Simulation summary

PuYRb₂Se₄ in #10 by r2SCAN+rVV10 shifted to the HSE06 gap -> refractive index n for 589 nm light polarised almost normal to the a–b plane 2.22, refractive index at 589 nm for light polarized at 4° to a 2.48, real part of the refractive index for E ∥ b at 589 nm 2.50
Sr2BiSbO6 in P21/c by r2SCAN shifted to the HSE06 gap+SOC -> refractive index at 589 nm at 15° to the c axis 2.22, real part of the refractive index for E ∥ b at 589 nm 2.24, refractive index at 589 nm for light polarized at 20° to a 2.24
NpK₂GeS₄ in #10 by r2SCAN+rVV10 shifted to the HSE06 gap -> refractive index n for 589 nm light polarised almost normal to the a–b plane 2.39, real part of the refractive index for E ∥ b at 589 nm 2.64, refractive index at 589 nm for light polarized at 5° to a 2.91
C₁₂H₁₁N₃OS in #2 by r2SCAN+rVV10 shifted to the HSE06 gap -> refractive index at 589 nm for light polarized at 17° to a 1.63, RI at 589 nm (vibration direction 37° from b) 1.98, refractive index at 589 nm at 51° to the c axis 2.33
LuTa7O19 in P-6c2 by r2SCAN shifted to the HSE06 gap -> refractive index for 589 nm light polarised normal to the c axis 2.18, refractive index along the c axis at 589 nm 2.25
wolframite-type zinc tungstate by r2SCAN shifted to the HSE06 gap -> real part of the refractive index for E ∥ b at 589 nm 2.20, refractive index at 589 nm at 30° to the c axis 2.30, refractive index at 589 nm for light polarized at 31° to a 2.35 [observed: refractive index = 2.2]
K₂CsAt₃ in #164 by r2SCAN shifted to the HSE06 gap+SOC -> refractive index for 589 nm light polarised normal to the c axis 1.91, refractive index along the c axis at 589 nm 1.92
C₁₂H₁₄O₄Zn in #9 by r2SCAN+rVV10 shifted to the HSE06 gap -> refractive index at 589 nm for light polarized at 38° to a 1.62, real part of the refractive index for E ∥ b at 589 nm 1.68, refractive index at 589 nm at 39° to the c axis 1.70
SnCr₂KO₈ in #1 by r2SCAN+U shifted to the HSE06 gap -> refractive index at 589 nm at 21° to the c axis 1.50, refractive index at 589 nm for light polarized at 52° to a 2.02, RI at 589 nm (vibration direction 29° from b) 3.02
K₃Li₂Ba₃Al₄O₂₀B₆F in #190 by r2SCAN shifted to the HSE06 gap -> refractive index for 589 nm light polarised normal to the c axis 1.60, refractive index along the c axis at 589 nm 1.56
RuTlLiCl₆ in #149 by r2SCAN+rVV10 shifted to the HSE06 gap -> refractive index for 589 nm light polarised normal to the c axis 2.03, refractive index along the c axis at 589 nm 3.47
C₁₄H₁₃BrN₂O₂S in #2 by r2SCAN+rVV10 shifted to the HSE06 gap -> RI at 589 nm (vibration direction 40° from b) 1.75, refractive index at 589 nm for light polarized at 39° to a 1.87, refractive index at 589 nm at 30° to the c axis 2.08